The (110) surface plane of LaTa₂Ru₃ (P4/mmm, #123) (slab thickness = 4.4 Å) was studied in PBEsol, where its computed band gap equals 0.00 eV.
LaF₃ (lanthanum fluoride) (P6₃/mmc, #194) was studied in WC, where its computed band gap equals 5.98 eV. Experimentally, LaF3 (P-3c1) has a band gap of 9.7 eV.
BeZnSeTe (Ima2) was studied in HSE06, where its energy relative to the Pmm2 order equals 2.480 meV/atom and its hole mass (harmonic mean over directions) equals 0.305 m_e.
Sc₂O₂S (scandium oxysulfide) (C2/c, #15) was studied in r2SCAN, where its lowest optical phonon at the zone centre (negative if imaginary) equals 104.0 cm⁻¹, its mean electronic relative permittivity equals 5.932 and its long-wavelength refractive index (mean over directions) equals 2.436.